Simulation summary

When Y3Zr2Zn3 [Immm] is calculated with r²SCAN, the energy above hull is 34 meV/atom, the cohesive energy is 3.77 eV/atom, the states at Fermi level is 0.71 per eV per atom, the unenhanced Sommerfeld coefficient is 13.28 mJ/(mol K²) and the density is 5.89 g/cm³.
We ran GGA-PBEsol on AlGaPSb [P-4m2] and found that its lowest optical phonon at the zone centre (negative if imaginary) is 54.46 cm⁻¹, its mean linear thermal expansion coefficient at 300 K is 4.888 10⁻⁶/K, its mean Grüneisen parameter at 300 K is 0.630, its heat capacity at constant pressure at 300 K is 90.04 J/(mol K) and its entropy at 298.15 K is 120.60 J/(mol K).